compound & space group & system & method & result \\
\hline
Ac2Be2SiO7 & P-421m & - & r2SCAN & electron effective mass 0.45 electron masses \\
Al$_{2}$Se$_{5}$ & C2/m & - & r²SCAN+rVV10 & hole mass (harmonic mean over directions) 0.808 m_e \\
AsBa$_{2}$(1 1 0) surface & Fm$\bar{3}$m & 13.6 Å thick film & r²SCAN+SOC & work function 2.42 eV \\
P4/nmm SrHCl(001) grown on Fm$\bar{3}$m BaS(100) & - & - & r²SCAN+rVV10 & work of separation 0.242 J/m²; shortest distance across 3.50 Å; interface dipole 0.340 eV \\
Sr3YIrO6 & R-3c & - & r2SCAN & mean Bader basin volume (Sr) 16.2 Å³; mean Bader basin volume (Y) 13.0 Å³; mean Bader basin volume (Ir) 12.9 Å³; mean Bader basin volume (O) 13.8 Å³ \\
Se$_{8}$SrZr$_{4}$(0001) surface & R$\bar{3}$m & outermost layer half a layer of Sr, subsurface 4 Se & r²SCAN+rVV10 & tensile surface stress averaged over directions -0.1 N/m \\
wolframite-type scandium orthoniobate(0 1 0) surface & P2/c & - & r2SCAN & adsorption energy of whole H2 in r2SCAN -0.14 eV \\
InP(001) with a ScAg$_{4}$ overlayer & - & - & r2SCAN & interface energy 0.24 J/m² \\
CaC6 & P63/mmc & - & r2SCAN & colour CIELAB (L*) 86; colour CIELAB (a*) -2; colour CIELAB (b*) 8; colour CIELAB (C*) 9 \\
Al$_{4}$Pt & Cmmm & - & r²SCAN, from the Fermi surface & mean plasma frequency 5.99 eV \\
LaNi2Si & R-3m & (10-14) surface, ending in Ni over LaSi & r2SCAN & surface energy 1.28 J/m² \\
SrAl2SiO3N2 & P212121 & - & r2SCAN & bulk modulus 126 GPa \\